Simulation summary

[a learned potential, harmonic, on a structure that the potential relaxed and DFT didn't] C49 titanium disilicide (TiSi2): ω_upper/ω_lower of the lowest phonon gap (MLIP, 1 if none) = 1, MLIP zero-point energy E_ZPE = 54.3 meV/atom, vibrational entropy at 298 K from a machine-learning potential = 59.1 J/(mol K); vs experimental value: TiSi2 (orthorhombic, Fddd): standard entropy 61.1 J/(mol K) (298 K)